Formula	Symmetry	Case	Method	Result
K<sub>2</sub>AgBi	Cmcm, no. 63	-	r²SCAN+rVV10	mean on-site force constant Φ<sub>ii</sub> of K 24 N/m; mean on-site force constant Φ<sub>ii</sub> of Ag 53 N/m; mean on-site force constant Φ<sub>ii</sub> of Bi 77 N/m
Ce<sub>3</sub>C<sub>2</sub>N	P-3m1, no. 164	-	r2SCAN	D<sub>calc</sub> 7.40 g/cm3; crystal binding energy relative to isolated atoms 6.02 eV/atom; Fermi-level density of states 0.805 per eV per atom
monazite-type strontium selenate	-	Sr-site Na	r²SCAN with HSE06 band edges	unpaired-spin count for q = +1 0.00; unpaired-spin count for q = 0 1; unpaired-spin count for q = -1 0.00
Y<sub>2</sub>MnO<sub>2</sub>Se<sub>2</sub>	C2/m, no. 12	-	r2SCAN	zz component of the O electric-field-gradient tensor in its principal axis system 2.05 ×10²¹ V/m²; EFG asymmetry parameter η at the O site 0.10; unsigned quadrupole coupling constant (QCC) of O 1.27 MHz; position of the highest-frequency peak in the oxygen NQR spectrum 0.379 MHz; zz component of the Se electric-field-gradient tensor in its principal axis system -2.49 ×10²¹ V/m²; EFG asymmetry parameter η at the Se site 0.14